{"compound": "Sr2NdTaO6", "space_group": "P21/c", "system": "N on O's site, site 4e at 0.37 0.27 0.56", "method": "r2SCAN with HSE06 band edges", "zero-phonon energy for electron capture at a centre of charge 0 [eV]": 3.12, "lattice relaxation energy for electron capture by the 0 charge state [eV]": 1.34, "mean phonon energy ħω for electron capture at q = 0 [meV]": 47, "lower bound on the HR factor for electron capture at charge 0": 28.4, "classical CC-diagram barrier to nonradiative electron trapping by a defect of charge 0 [eV]": 0.59, "vertical emission energy for radiative electron capture by the 0 state [eV]": 1.78}
{"compound": "K3ErSi3O8(OH)2", "space_group": "#62", "system": "Mg atom occupying an Er lattice site", "method": "r2SCAN with HSE06 band edges", "remark": "further charges may be stable", "zero-phonon energy for electron capture at a centre of charge 0 [eV]": 4.35, "lattice relaxation energy for electron capture by the 0 charge state [eV]": 1.81, "mean phonon energy ħω for electron capture at q = 0 [meV]": 88, "classical CC-diagram barrier to nonradiative electron trapping by a defect of charge 0 [eV]": 0.89, "vertical emission energy for radiative electron capture by the 0 state [eV]": 2.53, "emission FWHM at 300 K for electron capture in charge state 0 [eV]": 0.97}
{"compound": "Ruddlesden-Popper SrLa2Al2O7", "space_group": "I4/mmm", "system": "Mg on Al's site", "method": "r2SCAN with HSE06 band edges", "remark": "further charges may be stable", "zero-phonon energy for electron capture at a centre of charge 0 [eV]": 3.48, "lattice relaxation energy for electron capture by the 0 charge state [eV]": 1.09, "mean phonon energy ħω for electron capture at q = 0 [meV]": 58, "lower bound on the HR factor for electron capture at charge 0": 18.6, "classical CC-diagram barrier to nonradiative electron trapping by a defect of charge 0 [eV]": 1.31, "vertical emission energy for radiative electron capture by the 0 state [eV]": 2.39}
{"compound": "orthorhombic scandium molybdate", "system": "interstitial O", "method": "r2SCAN with HSE06 band edges", "zero-phonon line for hole capture in charge state -2 [eV]": 3.15, "relaxation energy for hole capture in charge state -2 [eV]": 1.49, "mean phonon energy Eph for capture of a hole by the -2 charge state [meV]": 43, "S (Huang–Rhys, lower bound) for h⁺ capture at q = -2": 34.5, "classical activation barrier to radiationless hole capture at a centre of charge -2 [eV]": 0.46, "luminescence band maximum for radiative capture of a hole by the defect with charge -2 [eV]": 1.65}
{"compound": "SrAl2Se4", "space_group": "#66", "system": "N atom occupying a Se lattice site, 8l site at (0.24, 0.92, 0)", "method": "r2SCAN+rVV10 with HSE06 band edges", "zero-phonon energy for electron capture at a centre of charge 0 [eV]": 3.25, "lattice relaxation energy for electron capture by the 0 charge state [eV]": 1.08, "mean phonon energy ħω for electron capture at q = 0 [meV]": 34, "lower bound on the HR factor for electron capture at charge 0": 31.5, "classical CC-diagram barrier to nonradiative electron trapping by a defect of charge 0 [eV]": 1.08, "vertical emission energy for radiative electron capture by the 0 state [eV]": 2.17}
{"compound": "B-tantalum pentoxide", "system": "W atom occupying a Ta lattice site", "method": "HSE06", "zero-phonon line for hole capture in charge state 0 [eV]": 3.52, "relaxation energy for hole capture in charge state 0 [eV]": 0.95, "mean phonon energy Eph for capture of a hole by the 0 charge state [meV]": 92, "S (Huang–Rhys, lower bound) for h⁺ capture at q = 0": 10.2, "classical activation barrier to radiationless hole capture at a centre of charge 0 [eV]": 1.75, "luminescence band maximum for radiative capture of a hole by the defect with charge 0 [eV]": 2.57}
{"compound": "calcium dialuminate (CaAl4O7)", "space_group": "#15", "system": "interstitial O", "method": "r2SCAN with HSE06 band edges", "remark": "further charges may be stable", "zero-phonon energy for electron capture at a centre of charge -1 [eV]": 2.92, "lattice relaxation energy for electron capture by the -1 charge state [eV]": 2.62, "mean phonon energy ħω for electron capture at q = -1 [meV]": 64, "classical CC-diagram barrier to nonradiative electron trapping by a defect of charge -1 [eV]": 0.01}
{"compound": "NaBa4Sb3O12", "space_group": "#229", "system": "K atom occupying a Ba lattice site", "method": "r2SCAN with HSE06 band edges", "remark": "further charges may be stable", "zero-phonon energy for electron capture at a centre of charge 0 [eV]": 2.88, "lattice relaxation energy for electron capture by the 0 charge state [eV]": 0.98, "mean phonon energy ħω for electron capture at q = 0 [meV]": 57, "lower bound on the HR factor for electron capture at charge 0": 17.3, "classical CC-diagram barrier to nonradiative electron trapping by a defect of charge 0 [eV]": 0.91, "vertical emission energy for radiative electron capture by the 0 state [eV]": 1.90}
{"compound": "gallium nitride (GaN)", "system": "Ca atom occupying a Ga lattice site", "method": "HSE06", "remark": "further charges may be stable", "zero-phonon energy for electron capture at a centre of charge 0 [eV]": 2.71, "lattice relaxation energy for electron capture by the 0 charge state [eV]": 0.54, "mean phonon energy ħω for electron capture at q = 0 [meV]": 57, "lower bound on the HR factor for electron capture at charge 0": 9.6, "classical CC-diagram barrier to nonradiative electron trapping by a defect of charge 0 [eV]": 2.15, "vertical emission energy for radiative electron capture by the 0 state [eV]": 2.17}
{"compound": "La3Mo4O16F", "space_group": "#2", "system": "antisite Mo on the La sublattice, lattice site 2i, frac. coords [0.28, 0.66, 0.11]", "method": "r2SCAN with HSE06 band edges", "zero-phonon line for hole capture in charge state +1 [eV]": 2.69, "relaxation energy for hole capture in charge state +1 [eV]": 1.14, "luminescence band maximum for radiative capture of a hole by the defect with charge +1 [eV]": 1.56, "emission linewidth at 300 K for hole capture by the +1 charge state [eV]": 0.71}
{"compound": "AgZnAlF6", "space_group": "#163", "system": "F monovacancy", "method": "r2SCAN with HSE06 band edges", "zero-phonon line for hole capture in charge state -1 [eV]": 2.94}
{"compound": "cubic Y2O3", "space_group": "Ia-3", "system": "Sr on Y's site, site 8a at 0 0 0", "method": "HSE06", "remark": "further charges may be stable", "zero-phonon energy for electron capture at a centre of charge 0 [eV]": 5.00, "lattice relaxation energy for electron capture by the 0 charge state [eV]": 1.20, "mean phonon energy ħω for electron capture at q = 0 [meV]": 48, "lower bound on the HR factor for electron capture at charge 0": 24.8, "classical CC-diagram barrier to nonradiative electron trapping by a defect of charge 0 [eV]": 3.01, "vertical emission energy for radiative electron capture by the 0 state [eV]": 3.80}